First-principles data

crystal & symmetry & theory & m(Fe) [Bohr magnetons] \\
\hline
FePd$_6$In & P4/mmm & r2SCAN meta-GGA & 3.58 \\